Computed values

orthorhombic ordered Ba0.75Ca0.25O (Amm2, no. 38) | r2SCAN meta-GGA | spontaneous polarisation: 19.4 μC/cm² | switching barrier upper bound: 30.9 meV/atom | polar well depth upper bound: 30.9 meV/atom | ideal switching field upper bound: 19.7 MV/cm | non-polar reference's energy above the crystal: 30.9 meV/atom